DFT results

BEEF-vdW run on K2CoO2F (P-3m1) finished: volume = 13.5 Å³ per atom
r2SCAN+rVV10 run on MgAl3SiN5 (P21, no. 4), temperature: 300 finished: lattice thermal conductivity along c at 300 K by the Boltzmann equation in r2SCAN = 104.28 W/(m K)
r2SCAN run on Rh2PtSn2 (Cmc21, no. 36) finished: reflectance (450 nm) = 48 %, reflectance (550 nm) = 50 %, reflectance (633 nm) = 54 %, reflectance (650 nm) = 54 %
rev-vdW-DF2 run on PtPdCuSn (I-4m2, no. 119) finished: formation energy = -0.23 eV per atom
PBEsol run on Ti2Si (I4/mcm, no. 140) finished: formation energy = -0.74 eV per atom
r2SCAN run on La2BiNF (I-4m2) finished: permittivity at 633 nm (ε1) = 4.3, permittivity at 633 nm (ε2) = 1.5
r2SCAN run on Ce3Ru4Al12 (P63/mmc, no. 194), Ru-99 Mossbauer data finished: mean isomer shift against Ru metal = -0.26 mm/s
r2SCAN run on Pt in place of Er at the interface of Er3Si5(0001) on Si(111), 0.65×10¹⁴ per cm² (remark: another sort of site lies lower; an idealized interface; this method failed its lab check) finished: segregation energy (from the interior of Er3Si5) = 0.16 eV, shift of the electron barrier (doped less clean) = 0.09 eV